First-principles data

[a calculation of the electrons' pair interaction (RPA screening on LDA's bands, with Morel-Anderson retardation)] HfNi4Pd (space group F-43m, no. 216): Coulomb repulsion μ* for phonons of 25 meV = 0.12